First-principles data

crystal	space group	case	method	result
stannite Cu<sub>2</sub>CdSiTe<sub>4</sub>	-	+1% (110) biaxial strain	SevenNet-l3i5+D3(BJ) (machine-learned potential)	elastic strain energy 1.499 meV atom⁻¹; mean biaxial stress (tension positive) 0.874 GPa
HfNb2Si2	P4/mbm	-	r2SCAN	theoretical E<sub>g</sub>^SOC 0.00 eV
Pd	Fm-3m	-	r2SCAN	magnetic moment at the Pd site 0.44 μB
PbCuAsS<sub>3</sub>	Pmn2<sub>1</sub>	-	r2SCAN shifted to the HSE06 gap	theoretical absorption onset energy minus bandgap 0.49 eV; threshold energy for direct absorption of 10 per micrometer 2.69 eV; absorption coefficient at 589 nm from direct transitions 0.52 per μm; limiting efficiency of a 0.5-micrometre-thick solar cell based on the direct absorption spectrum 15.3 %
SrCoN3	C2/m	-	r2SCAN	hull distance 0.0 meV atom⁻¹; cohesive energy 4.57 eV atom⁻¹; density ρ 3.77 g/cm3
SrIn<sub>2</sub>S<sub>4</sub>	I422	-	EV93	theoretical smallest direct gap 2.937 eV
Tl<sub>2</sub>PbPaBr<sub>8</sub>	P2/m	-	r2SCAN+rVV10	absolute local spin moment on Pa including SOC 0.89 μB; net spin moment with SOC 0.93 μB per formula unit
Al<sub>2</sub>SiTe	I-42d	-	HSE06	magnetic moment per atom 0.0 μB per atom
Ag<sub>2</sub>ZnF<sub>5</sub>	Cmcm	-	r2SCAN	number of electrons in occupied 4d states per Ag atom 9.6; band center ε_4d − E<sub>F</sub> of occupied Ag states -2.01 eV; number of electrons in occupied 3d states per Zn atom 9.9; band center ε_3d − E<sub>F</sub> of occupied Zn states -4.49 eV; number of electrons in occupied 2p states per F atom 5.7; band center ε_2p − E<sub>F</sub> of occupied F states -4.03 eV
Pt<sub>6</sub>Zn<sub>2</sub>B	Fm-3m	-	r2SCAN	number of electrons in occupied 5d states per Pt atom 9.0; band center ε_5d − E<sub>F</sub> of occupied Pt states -3.32 eV; number of electrons in occupied 3d states per Zn atom 10; band center ε_3d − E<sub>F</sub> of occupied Zn states -7.01 eV; number of electrons in occupied 2p states per B atom 2.6; band center ε_2p − E<sub>F</sub> of occupied B states -5.98 eV
In<sub>3</sub>Sn	I4/mmm	-	r2SCAN	unscreened free-carrier plasma energy ħω_p 9.69 eV; smallest principal Drude plasma energy ħω_p 9.42 eV; energy of the lowest plasmon mode 11.53 eV; plasmonic FOM (−Re ε/Im ε) at 633 nm 2.0; solar-weighted absorptance of an optically thick sample 11 %; fraction of daylight transmitted by a 10-nm-thick film 13 %
TiNiGe	P-6m2	-	SevenNet-0 (machine-learned potential)	softest optical mode frequency at q = 0 (negative if unstable) 110.5 cm^-1
Mg2HfTiO6	R3	-	HSE06	max. Γ phonon freq. (computed cell) 785.4 cm^-1; energy relative to the composition-weighted average of MgTiO<sub>3</sub> and MgHfO<sub>3</sub> in their R3c forms 14.67 meV atom⁻¹
RbCuRu<sub>2</sub>O<sub>8</sub>	R-3	-	HSE06	theoretical E<sub>gap</sub> 0.4 eV
ZnSe	Fm-3m	-	HSE06 + SOC	thermopower of the undoped material at 300 K assuming DOS-proportional scattering -106 uV/K; thermopower of the undoped material at 600 K assuming DOS-proportional scattering -77 uV/K; thermopower of the undoped material at 900 K assuming DOS-proportional scattering -67 uV/K
TaW3	Immm	-	PBEsol + SOC	room-temperature resistivity 4 μΩ-cm